Compound, Symmetry, System, Theory, Remark, Barrier to splitting gaseous N2 in r2SCAN [eV]
TaMoB₂, P2₁/m, (210) facet, DFT (r2SCAN), "on (210), next to Ta", 0.43